Q: What does r2SCAN+rVV10 give for GeNbTe6 [Pm]?
A: The formation enthalpy is -0.14 eV/atom.

Q: What does r2SCAN+U give for Am3 Fe1 O6 [Cmc21, No. 36]?
A: The mean Fe Bader volume is 10.4 Å³, the mean Am Bader volume is 17.5 Å³ and the mean O Bader volume is 13.6 Å³.

Task: estimate the r2SCAN result for Ca1 Nb2 O9 Sr3 [P21/c, No. 14].
Answer: compression modulus 131 GPa

Q: What does r2SCAN+rVV10 with HSE06 band edges give for a PtS2/MoS2 heterobilayer?
A: The conduction-band edge of PtS2 above that of MoS2 is -0.0994 eV.

Task: estimate the PBEsol result for In3 Ru1 [P42/mnm, No. 136] ((110) plane strained biaxially by +1.2%).
Answer: calculated Eg 0.17 eV

Task: estimate the r2SCAN+rVV10 result for Pd1 Sn1 Te4 [P2/m, No. 10].
Answer: colour parameter L* 89, CIELAB a* (+ red, − green) -1, CIELAB b* 4 and CIE 1976 a,b chroma 4

Task: estimate the r2SCAN+rVV10 with HSE06 band edges result for the point defect Br_Se in Se5 Si2 Sr2 [P21/c, No. 14] (4e site (0.33, 0.51, 0.29)).
Answer: number of unpaired electrons per defect of charge +1 0.00, number of unpaired electrons per defect of charge 0 1 and number of unpaired electrons per defect of charge -1 0.00

Task: estimate the r2SCAN result for a-Si31.9Al1.7O66.4 (remark: a learned potential made the glass).
Answer: static dielectric constant ε0 3.98

Q: What does r2SCAN give for Y2Ir3PdGa4 [P-4m2]?
A: The formation enthalpy is -0.82 eV/atom.

Task: estimate the PBEsol result for a (001)-oriented In1 O3 Rh1 surface [Pnma, No. 62] (slab thickness = 10.5 Å).
Answer: valence band maximum below the vacuum level 5.03 eV

Q: What does r2SCAN give for distrontium rhodate (Sr2RhO4) [I4/mmm, No. 139]?
A: The net magnetic moment μ is 0.16 μB per atom.

Q: What does r2SCAN+rVV10 shifted to the HSE06 gap give for C12H18Br2N2O2 [P-1, No. 2]?
A: The refractive index in the long-wavelength limit is 1.79, the optical dielectric constant is 3.20, the refractive index n (λ = 589 nm) is 1.87, the long-wavelength birefringence is 0.371, the birefringence at 589 nm is 0.447 and the direct absorption onset at α = 1 μm⁻¹ is 2.69 eV.